Calculated properties

Crystal & Symmetry & Functional & μ_h (AMSET, 900 K) [cm² V⁻¹ s⁻¹] & Maximum p-type power factor at 900 K from AMSET [μW/(cm K²)] & p-type Seebeck coefficient S (10¹⁹ cm⁻³, 900 K, AMSET) [μV/K] & p-type zT_max at 900 K for an assumed κ_lat & μ_h (AMSET, 900 K, second-best axis) [cm² V⁻¹ s⁻¹] & Fröhlich scattering rate for holes in the pristine material at 900 K [per ps] \\
\hline
Mg3WN4 & Pmn21 & AMSET without the carriers' screening of phonons (r²SCAN's bands fitted to HSE06's, with spin-orbit coupling) & 1 & 4.3 & 630 & 0.36 & 0.0 & 503.5 \\